Simulation summary

HSE06+SOC gives holes in Cu2HgSnSe2S2 in Fmm2 a maximum S²σ/τ at 300 K for abs(S) ≥ 100 μV/K of 11 ×10¹⁰ W/(m K² s).
PBEsol+DMFT at 600 K with a fixed double counting gives CoNi in Pmma, no. 51 a spectral weight on magnetic ions normalised to the total at the poorer edge of the DMFT energy gap, assigned 0 if there is no gap or a broad band sets it of 0.00 %.
r2SCAN+U gives kieserite-type CoSeO4·H2O (at 300 kelvin) a cubic anharmonicity of the forces at classical thermal amplitudes as a percentage of the harmonic term of 17.
r2SCAN meta-GGA gives SrAgGe2 in Pnma, no. 62 a distance between nearest germanium atoms of 2.50 Å, a shortest Ag–Ge distance of 2.68 Å and a shortest Sr–Ge distance of 3.24 Å.
r2SCAN meta-GGA gives the 121Sb Mössbauer effect in La5Zn2Sb in I4/mcm, no. 140 a Sb Mössbauer shift δ (w.r.t. InSb) of 1.29 mm/s, a Sb quadrupole coupling constant of 6.13 mm/s, a principal EFG component Vzz at the Sb site of -14.0 ×10²¹ V/m² and a quadrupole asymmetry parameter for antimony of 0.00.
r2SCAN meta-GGA predicts that ordered LiCl0.5Br0.5 in I-42d, no. 122 has an εs of 4.6.
r2SCAN meta-GGA predicts that ordered Mg2Ta0.5Nb0.5N3 in Cm, no. 8 has a wavenumber of the lowest-lying optical phonon at the Brillouin zone centre (negative if imaginary) of 154.5 cm-1, a ⟨ε∞⟩ of 5.063 and a static refractive index n(0) averaged over directions of 2.250.
r2SCAN+rVV10 shifted to the HSE06 gap predicts that C12H12CuN10O2 in P21/c has a n∞ of 1.73, an ε_inf of 3.01, a real part of the complex refractive index at 589 nm of 1.76, a birefringence in the long-wavelength limit of 0.418, a birefringence at a wavelength of 589 nm of 0.449 and an Abbe number of 36.
SOGGA gives a neutral Ti vacancy (VTi) in Ti2Ir3Pt3 in Pmmm, no. 47 (32 atoms/cell) an average DOS within approximately ±0.4 eV of the Fermi level of 0.582 states/eV per atom.
r2SCAN meta-GGA gives MgTiNi2 in P4/mmm, no. 123 a shortest Ti–Ni distance of 2.51 Å and a shortest Mg–Ni distance of 2.74 Å.
r2SCAN meta-GGA gives FeZn2Ga in I4/mmm, no. 139 an ε′(633 nm) of 14 and an ε″(633 nm) of 29.
r2SCAN meta-GGA gives FrBeF3 in Pnma, no. 62 an enthalpy of formation of -3.35 eV atom⁻¹.
Tersoff (force field) gives GeSi7 in P-4m2 (-4.5% uniaxial strain along [001]) a cell volume per atom of 20.0 A^3/atom.
r2SCAN shifted to the HSE06 gap gives iron thiogallate (FeGa2S4) in I-4, no. 82 a n∞ of 2.21, an ε_inf of 4.90, a real part of the complex refractive index at 589 nm of 2.29, a birefringence in the long-wavelength limit of 0.025, a birefringence at a wavelength of 589 nm of 0.029 and an Abbe number of 21.
HSE06 with r2SCAN's spin-orbit shift gives CdBr2 on WSeS a calculated Eg(bottom layer) of 1.90 eV and a calculated Eg(top layer) of 4.38 eV.
r2SCAN+U+rVV10 gives MnInO(AsO4) in C2/c a largest site-resolved magnetic moment of 4.18 μ_B.
HSE06 hybrid DFT predicts that BeMgGeTe4 in I-4, no. 82 has a calculated min. direct gap of 1.866 eV.
GW (G0W0 from PBE) predicts that ordered Ga0.5Al0.5Sb in P3m1, no. 156 has a calculated min. direct gap of 0.737 eV.
r2SCAN meta-GGA predicts that La2Cu3InGa4 in P-4m2, no. 115 has a bare plasma frequency ωpl of 4.63 eV, a root-mean-square Fermi velocity of 6.32 ×10⁵ m/s, an electrical resistivity times electron MFP of 15.5 ×10⁻¹⁶ Ω m², a lowest plasma frequency ωp of 3.66 eV, a Drude plasma energy (maximum over directions) of 5.05 eV and a product of bulk resistivity and mean free path (ρ0λ) along the optimal axis of 13.0 ×10⁻¹⁶ Ω m².
r2SCAN+rVV10 gives amorphous Hf18Ti7Te75 oxide (remark: a learned potential made the glass) a mass density ρm of 5.893 g/cm³, a modulus of elasticity of 56.869 GPa, an avg. CN of cations of 4.525, a bond length (mean) of 1.989 Å and an energy of formation from the elements of -1.725 eV atom⁻¹.
r2SCAN meta-GGA gives Sc5Mo2 in I4/mmm, no. 139 a normalized volume derivative of the magnetic moment, (V/M)(dM/dV) of 0.21 and a bulk modulus of 76.9 GPa.
r2SCAN+rVV10 gives NpO2(IO3)2 in P21/c, no. 14 a ΔE to next VB (same spin) of 0.00 eV and a depth of the opposite-spin valence-band top below the VBM of 0.87 eV.
r2SCAN meta-GGA gives Sc6CoNi2 in I4/mcm, no. 140 a shear modulus G of 20 GPa and a modulus of elasticity of 57 GPa.
HSE06+D3 gives ordered Al0.25Ga0.75Te0.75Se0.25 in Cm, no. 8 (+0.5% (001) biaxial strain) a length of lattice vector a of 6.948 Å, a length of lattice vector b of 4.016 Å, a c of 17.03 Å, a mass per unit volume of 4.878 g/cm³, a mean nearest-neighbour (NN) spacing of 2.541 Å and a shortest bond length from Ga to its first coordination sphere of 2.443 Å.
r2SCAN meta-GGA predicts that RhIr2Zn5 in I4/mmm has an electronic density of states at the Fermi level N(EF) of 0.29 per eV per atom.
r2SCAN+rVV10 predicts that BaB2Se4 in Cc (at 600 K) has a 50% thermal conductivity accumulation frequency of 33 cm-1 and a 90% thermal conductivity accumulation frequency of 208 cm-1.
r2SCAN meta-GGA gives CaIr4P3 in P4/mmm a bare plasma frequency ωpl of 3.81 eV, a root-mean-square Fermi velocity of 6.39 ×10⁵ m/s, an electrical resistivity times electron MFP of 22.7 ×10⁻¹⁶ Ω m², a lowest plasma frequency ωp of 3.35 eV, a Drude plasma energy (maximum over directions) of 4.02 eV and a product of bulk resistivity and mean free path (ρ0λ) along the optimal axis of 20.2 ×10⁻¹⁶ Ω m².
r2SCAN+U gives Li2Cr3WO8 in Cc an enthalpy of formation of -2.33 eV atom⁻¹.
r2SCAN meta-GGA predicts that Sr3Pd3Sb in Cmcm, no. 63 has an average volume of strontium atoms by Bader partitioning of 20.5 Å^3, an average volume of palladium atoms by Bader partitioning of 29.3 Å^3 and an average volume of antimony atoms by Bader partitioning of 33.5 Å^3.
r2SCAN+U predicts that cubic cesium manganese fluoride in Pm-3m, no. 221 has a net magnetization of 0.00 μB/atom.
DFT (PBEsol) predicts that Sr3Ti2SnO9 in P-3m1, no. 164 (uniaxial strain ε = -3.6% along [11-20]) has a wavenumber of the lowest-lying optical phonon at the Brillouin zone centre (negative if imaginary) of -66.54 cm-1, a ⟨ε∞⟩ of 5.324 and a static refractive index n(0) averaged over directions of 2.307.
r2SCAN+SOC gives electrons as charge carriers in Al4SiO8 in C2/m, no. 12 a Seebeck coefficient S at T = 900 K and doping concentration 1e+18 cm⁻³ of -524 μV K⁻¹, a Seebeck coefficient S at T = 900 K and doping concentration 1e+19 cm⁻³ of -328 μV K⁻¹ and a Seebeck coefficient S at T = 900 K and doping concentration 1e+20 cm⁻³ of -148 μV K⁻¹.